Q: What does r2SCAN with HSE06 band edges give for Mn on top of amorphous SiO₂ (remark: a learned potential made the glass; doubtful)?
A: The Schottky barrier Φp is 4.996 eV.